First-principles data

| Crystal | Space group | Method | Remark | Surface electron affinity by G0W0 [eV] | Surface ionisation energy by G0W0 at the most stable face [eV] |
|---|---|---|---|---|---|
| rhombohedral Ho6O12W (0001) | R-3, No. 148 | G0W0 from r2SCAN, with the vacuum from r2SCAN | 4f levels left out | 2.56 | 7.65 |